DFT results

Calculations on KCuO (No. 139) with DFT (r2SCAN) yield a main component V_zz of the EFG tensor at K of 2.80 ×10²¹ V/m², an EFG asymmetry parameter η at the K site of 0.87, a K quadrupolar coupling constant C_Q (absolute value) of 4.09 MHz, a highest ν_NQR(K) of 2.29 MHz, a main component V_zz of the EFG tensor at Cu of -9.12 ×10²¹ V/m² and an EFG asymmetry parameter η at the Cu site of 0.09.

Calculations on Sc2Os5B4 (No. 55) with DFT (r2SCAN) yield a main component V_zz of the EFG tensor at Sc of 3.96 ×10²¹ V/m², an EFG asymmetry parameter η at the Sc site of 0.32, a Sc quadrupolar coupling constant C_Q (absolute value) of 21.1 MHz and a highest ν_NQR(Sc) of 4.46 MHz.

With DFT (r2SCAN), we obtain for Ra3RhO6 (No. 12) a main component V_zz of the EFG tensor at Rh of -1.53 ×10²¹ V/m² and an EFG asymmetry parameter η at the Rh site of 0.07.

Calculations on YCuPO (No. 129) with DFT (r2SCAN) yield a main component V_zz of the EFG tensor at P of -1.50 ×10²¹ V/m², an EFG asymmetry parameter η at the P site of 0.00, a main component V_zz of the EFG tensor at O of 1.43 ×10²¹ V/m², an EFG asymmetry parameter η at the O site of 0.00, an O quadrupolar coupling constant C_Q (absolute value) of 0.886 MHz and a highest ν_NQR(O) of 0.266 MHz.

Calculations on PdAs2F8 (No. 12) with r2SCAN+rVV10 yield a main component V_zz of the EFG tensor at As of -26.7 ×10²¹ V/m², an EFG asymmetry parameter η at the As site of 0.48, an As quadrupolar coupling constant C_Q (absolute value) of 201 MHz and a highest ν_NQR(As) of 104 MHz.

Calculations on YCuZnAs2 (No. 156) with DFT (r2SCAN) yield a main component V_zz of the EFG tensor at Y of 0.58 ×10²¹ V/m², an EFG asymmetry parameter η at the Y site of 0.00, a main component V_zz of the EFG tensor at Cu of 1.77 ×10²¹ V/m², an EFG asymmetry parameter η at the Cu site of 0.00, a Cu quadrupolar coupling constant C_Q (absolute value) of 9.44 MHz and a highest ν_NQR(Cu) of 4.72 MHz.

With DFT (r2SCAN), we obtain for RuPd8 (No. 139) a main component V_zz of the EFG tensor at Ru of -0.40 ×10²¹ V/m², an EFG asymmetry parameter η at the Ru site of 0.00, a Ru quadrupolar coupling constant C_Q (absolute value) of 4.41 MHz and a highest ν_NQR(Ru) of 1.32 MHz.

With r2SCAN+U, we obtain for Rb3Ba2UO6 (No. 12) a main component V_zz of the EFG tensor at Ba of 18.7 ×10²¹ V/m², an EFG asymmetry parameter η at the Ba site of 0.02, a Ba quadrupolar coupling constant C_Q (absolute value) of 107 MHz and a highest ν_NQR(Ba) of 53.3 MHz.